{"compound": "Ta₂CrFe", "space_group": "No. 221", "method": "PBEsol+DMFT", "coefficient of the T-linear term in the electronic heat capacity [mJ/(mol K²)]": 9.788}
{"compound": "CrB-type vanadium monoboride (VB)", "method": "PBEsol+DMFT", "coefficient of the T-linear term in the electronic heat capacity [mJ/(mol K²)]": 1.824}
{"compound": "TiPt5P", "space_group": "P4/mmm", "method": "PBEsol+DMFT", "coefficient of the T-linear term in the electronic heat capacity [mJ/(mol K²)]": 11.046}
{"compound": "FeCuSbAsS₆", "space_group": "No. 146", "method": "PBEsol+DMFT", "coefficient of the T-linear term in the electronic heat capacity [mJ/(mol K²)]": 31.46}
{"compound": "Co₅Cu₃", "space_group": "No. 25", "method": "PBEsol+DMFT", "coefficient of the T-linear term in the electronic heat capacity [mJ/(mol K²)]": 111.92}
{"compound": "CoSe", "space_group": "R-3m", "system": "sheet, 4 layers", "method": "PBEsol+DMFT", "coefficient of the T-linear term in the electronic heat capacity [mJ/(mol K²)]": 6.254}
{"compound": "VSn2Se6", "space_group": "R-3", "system": "sheet, 1 layer", "method": "PBEsol+DMFT", "remark": "not the ground state", "coefficient of the T-linear term in the electronic heat capacity [mJ/(mol K²)]": 11.907}
{"compound": "CaPd₂GeP", "space_group": "No. 42", "method": "PBEsol+DMFT", "coefficient of the T-linear term in the electronic heat capacity [mJ/(mol K²)]": 4.300}
{"compound": "Ni₂SnSb", "space_group": "No. 187", "method": "PBEsol+DMFT", "coefficient of the T-linear term in the electronic heat capacity [mJ/(mol K²)]": 5.984}
{"compound": "D022 VNi3", "space_group": "I4/mmm", "method": "PBEsol+DMFT", "coefficient of the T-linear term in the electronic heat capacity [mJ/(mol K²)]": 7.548}
{"compound": "TiAl7", "space_group": "Fm-3m", "system": "-1% biaxial strain in the (001) plane", "method": "PBEsol+DMFT", "coefficient of the T-linear term in the electronic heat capacity [mJ/(mol K²)]": 14.168}
{"compound": "WCo₃", "space_group": "No. 123", "method": "PBEsol+DMFT", "coefficient of the T-linear term in the electronic heat capacity [mJ/(mol K²)]": 46.32}
{"compound": "TiAl₂", "space_group": "No. 65", "method": "PBEsol+DMFT", "coefficient of the T-linear term in the electronic heat capacity [mJ/(mol K²)]": 3.162}
{"compound": "TiFe₂Al", "space_group": "No. 225", "method": "PBEsol+DMFT", "coefficient of the T-linear term in the electronic heat capacity [mJ/(mol K²)]": 19.664}
{"compound": "RhPt₄", "system": "film with its surfaces parallel to the (110) planes, thickness ≈ 9 Å, indexed as {210} in the underlying cubic cell, Pd substituted for the outermost Pt", "method": "PBEsol+DMFT", "coefficient of the T-linear term in the electronic heat capacity [mJ/(mol K²)]": 23.535}
{"compound": "Zr2Co2Ag", "space_group": "Immm", "system": "+1.5% biaxial strain in the (001) plane, other dimensions held", "method": "PBEsol+DMFT", "coefficient of the T-linear term in the electronic heat capacity [mJ/(mol K²)]": 14.565}
{"compound": "niobium monotelluride (NbTe)", "space_group": "No. 187", "method": "PBEsol+DMFT", "coefficient of the T-linear term in the electronic heat capacity [mJ/(mol K²)]": 4.292}
{"compound": "YFe2GeP", "space_group": "I4mm", "system": "-2.4% uniaxial strain along [110]", "method": "PBEsol+DMFT", "coefficient of the T-linear term in the electronic heat capacity [mJ/(mol K²)]": 8.780}
{"compound": "ZrRuFeSn", "space_group": "No. 131", "method": "PBEsol+DMFT", "coefficient of the T-linear term in the electronic heat capacity [mJ/(mol K²)]": 1.608}
{"compound": "Hf₂Cr₃Fe", "space_group": "No. 166", "method": "PBEsol+DMFT", "coefficient of the T-linear term in the electronic heat capacity [mJ/(mol K²)]": 21.384}
{"compound": "Ca2Co3Ag", "space_group": "R-3m", "method": "PBEsol+DMFT", "coefficient of the T-linear term in the electronic heat capacity [mJ/(mol K²)]": 168.42}
{"compound": "CoNi₂Se₄ (0 1 0) surface", "space_group": "No. 12", "system": "t_film = 7.2 Å", "method": "PBEsol+DMFT", "coefficient of the T-linear term in the electronic heat capacity [mJ/(mol K²)]": 10.528}
{"compound": "Ti₃Co₂Cu (101̄0) surface", "space_group": "No. 164", "system": "t_film = 10.9 Å", "method": "PBEsol+DMFT", "coefficient of the T-linear term in the electronic heat capacity [mJ/(mol K²)]": 23.730}
{"compound": "Rh₆NiAl₅ (0 1 0) surface", "space_group": "No. 65", "system": "t_film = 6.3 Å", "method": "PBEsol+DMFT", "coefficient of the T-linear term in the electronic heat capacity [mJ/(mol K²)]": 34.57}
{"compound": "Sc2FeRu", "space_group": "P4/mmm", "method": "PBEsol+DMFT", "coefficient of the T-linear term in the electronic heat capacity [mJ/(mol K²)]": 30.724}
{"compound": "CrFe₂GaC", "space_group": "No. 123", "method": "PBEsol+DMFT", "coefficient of the T-linear term in the electronic heat capacity [mJ/(mol K²)]": 88.35}
{"compound": "NbSn₂S₂Se₄", "space_group": "No. 156", "method": "PBEsol+DMFT", "coefficient of the T-linear term in the electronic heat capacity [mJ/(mol K²)]": 10.593}
{"compound": "L12 PtNi₃", "method": "PBEsol+DMFT", "coefficient of the T-linear term in the electronic heat capacity [mJ/(mol K²)]": 41.32}
{"compound": "FeCo₂Sn₄", "space_group": "No. 139", "method": "PBEsol+DMFT", "coefficient of the T-linear term in the electronic heat capacity [mJ/(mol K²)]": 38.633}
{"compound": "cubic niobium(IV) carbide (NbC)", "experimental value": "Sommerfeld coefficient = 2.84 mJ/(mol K²) (nearly stoichiometric, composition closest to 1:1)", "method": "PBEsol+DMFT", "coefficient of the T-linear term in the electronic heat capacity [mJ/(mol K²)]": 1.850}
{"compound": "W3Mo", "space_group": "Pm-3n", "method": "PBEsol+DMFT", "coefficient of the T-linear term in the electronic heat capacity [mJ/(mol K²)]": 2.900}
{"compound": "ScMoB₂", "space_group": "No. 38", "method": "PBEsol+DMFT", "coefficient of the T-linear term in the electronic heat capacity [mJ/(mol K²)]": 3.856}